First-principles data

WMo3S8 in P-6m2 / r2SCAN / Fröhlich α for holes 0.010 / Frohlich parameter (electron) 0.0077
SrSi<sub>6</sub>N<sub>8</sub> in Imm2, #44 / r2SCAN / Fröhlich α for holes 3.7 / Frohlich parameter (electron) 3.8
alpha-BaCu<sub>2</sub>Se<sub>2</sub> / r2SCAN / Fröhlich α for holes 1.1 / Frohlich parameter (electron) 0.66